r2SCAN predicts that SrGa$_{2}$H$_{2}$ (P$\bar{3}$m1) has a formation energy relative to the convex hull of 0.0 meV/atom, an energy of cohesion of 2.94 eV/atom, a total DOS at the Fermi energy of 0.03 per eV per atom, a Sommerfeld constant without mass enhancement of 0.40 mJ/(mol K²) and a density of 4.86 g cm⁻³.